cubic Ru2TiGe (Fm-3m) by r2SCAN+D4 => unit cell volume 218.9 Å³, number of atoms in the cell 16
cubic Au3Sn2Si3P6 (I-43m) by r²SCAN => conventional cell volume (Z = 4) 1104 Å³
rhombohedral Ba4SrHf5O15 (R-3m) by r²SCAN => unit cell volume (hexagonal axes) 1084 Å³, number of atoms in the cell 75, volume per atom 14.46 Å³
monoclinic ordered In0.5Ga1.5O3 (Cm) by GGA-PBE => volume of the conventional unit cell (20 atoms) 236.2 Å³, volume per atom 11.81 Å³